DFT results

Formula, Space group, System, Functional, Remark, Result, expt.
Li2SrMg10, "Fmmm, no. 69", (110)-oriented surface, r2SCAN, -, E_surf 0.70 J m-2, -
Cs2Li2TiTe4, "C222, no. 21", -, r²SCAN+rVV10, -, ΔE_hull 0.0 meV atom⁻¹; cohesive energy Ec 3.38 eV atom⁻¹; density 4.31 g/cm3; SOC-corrected formation energy -1.187 eV atom⁻¹, -
γ-silver iodide, -, -, r²SCAN+rVV10, -, "ratio of bulk to shear moduli (K/G) 7.91; speed of longitudinal sound waves 2.58 km s⁻¹; S-wave velocity VS 0.85 km s⁻¹; mean sound velocity vm 0.97 km s⁻¹; characteristic Debye temperature Θ 88 K; κL,min 0.22 W m-1 K-1", "longitudinal speed of sound = 2.28 km/s (B3, polycrystal), transverse speed of sound = 0.86 km/s (B3, polycrystal), Debye temperature = 134 K (zincblende)"
AsTeSe, "C2/m, no. 12", hole carriers, r²SCAN+SOC, "The undoped crystal's own electrons and holes change the coefficient by 10 μV/K or more up to 10¹⁹ per cm³ at 600 K and up to 10¹⁹ at 900 K, and the second set's often at heavier doping and lower temperature too. Those values hang on the gap, and on giving electrons and holes the same relaxation time. r2SCAN usually makes a gap too narrow. HSE06 gives these bands a gap of 0.43 eV", maximum power factor divided by relaxation time at 300 K with a Seebeck coefficient magnitude of at least 100 μV/K 18 ×10¹⁰ W/(m K² s), -
SnSb4Se7, "P21/m, no. 11", -, r²SCAN+rVV10, -, ΔE_hull 8 meV atom⁻¹; cohesive energy Ec 3.11 eV atom⁻¹; density 5.75 g/cm3; SOC-corrected formation energy -0.304 eV atom⁻¹, -
HfRuVSi2, I-4m2, -, r2SCAN, doubtful, formation energy from the elements -0.60 eV atom⁻¹, -
NbZrGe2As2, "P4mm, no. 99", on the lattice of HfZrGe2As2, MACE-MPA-0 (machine-learned potential), -, lowest zone-centre optic mode frequency (negative when imaginary) 98.42 1/cm, -
LaCF, "C2/m, no. 12", -, HSE06, -, computed band-gap energy 0.00 eV, -
Tl6TeO6, R-3, "(01-12) surface, ending in TlO over Tl", r2SCAN, -, change in distance of the outermost O atoms from the slab midplane on relaxation -0.12 Å; change in distance of the outermost Tl atoms from the slab midplane on relaxation 0.75 Å, -
stannite CuZn2GaS4, -, -, r2SCAN, -, bulk elastic modulus 82 GPa, -
SrMg2Au2, "I4/mmm, no. 139", -, r2SCAN, -, volume-normalized absorption cross section of a small nanosphere in water (400–700 nm) 26 μm²/μm³; volume-normalized absorption cross section of a small nanosphere in water (700–1350 nm) 4.5 μm²/μm³, -
Ag2HgGeSe2S2, Fmm2, holes, r²SCAN+SOC, "The undoped crystal's own electrons and holes change the coefficient by 10 μV/K or more up to 10¹⁸ per cm³ at 300 K, up to 10¹⁹ at 600 K and up to 10²⁰ at 900 K, and the second set's often at heavier doping and lower temperature too. Those values, of which some even have their sign reversed, hang on the gap, and on giving electrons and holes the same relaxation time. r2SCAN usually makes a gap too narrow. HSE06 gives these bands a gap of 0.82 eV", Seebeck coefficient at 900 K and a carrier concentration of 1e+18 cm⁻³ -88 μV/K; Seebeck coefficient at 900 K and a carrier concentration of 1e+19 cm⁻³ -13 μV/K; Seebeck coefficient at 900 K and a carrier concentration of 1e+20 cm⁻³ 303 μV/K; Seebeck coefficient at 900 K and a carrier concentration of 1e+21 cm⁻³ 166 μV/K, -